[hybrid DFT (HSE06)] FeGaAs2 (I-42d): theoretical least direct gap = 1.39 eV
[hybrid DFT (HSE06)] germanium(II) fluoride (GeF₂) (P3₁21): theoretical least direct gap = 4.62 eV
[HSE06+D3] ordered SnSe₀.₅S₀.₅ (Pmc2₁): theoretical least direct gap = 1.12 eV, density = 5.91 g/cm³, energy above competing phases = 7 meV/atom
[optB86b-vdW] silyl chloride (SiH₃Cl) (Cmc2₁): theoretical least direct gap = 5.37 eV
[hybrid DFT (HSE06)] AgI8Br (P1): theoretical least direct gap = 1.66 eV
[hybrid DFT (HSE06)] Rb2CaSnPo4 (Cmc21): theoretical least direct gap = 1.34 eV, theoretical band gap with spin-orbit coupling = 0.90 eV
[DFT (r2SCAN)] LiEuTi2O6 (R3): theoretical least direct gap = 0.55 eV
[hybrid DFT (HSE06)] BPSe₃ (P2₁3): theoretical least direct gap = 2.98 eV
[hybrid DFT (HSE06)] As₈O₁₃ (R3m): theoretical least direct gap = 5.42 eV
[r²SCAN+U] BaSrFeO₄ (Aea2): theoretical least direct gap = 0.92 eV
[hybrid DFT (HSE06)] LuAlF₆ (Fm3̄m): theoretical least direct gap = 9.48 eV
[hybrid DFT (HSE06)] KCaP (Pnma): theoretical least direct gap = 2.70 eV